DFT results

Task: estimate the PBEsol+DMFT result for tetragonal MnTe [P4₂/mnm] (in the unit cell of ZnTe).
Answer: maximum long-time d-shell magnetic moment in the paramagnetic phase 4.034 Bohr magnetons and max. instantaneous d moment 4.116 Bohr magnetons